DFT results

Task: estimate the r²SCAN result for Ga2SeS2 (#9).
Answer: hole effective mass at 15° from the c axis 0.52 m0, effective mass of holes at 15° to the bc-plane normal 2.5 m0 and hole effective mass along b 6.6 m0

Q: What does r²SCAN give for the ZrB12/ZnO(0001) contact?
A: The interfacial energy γ is -1.03 J/m2.